Simulation summary

CaTiCl6 (P321, No. 150)
functional: r²SCAN+U+rVV10
volume of the conventional unit cell: 608.9 Å³
number of formula units Z: 3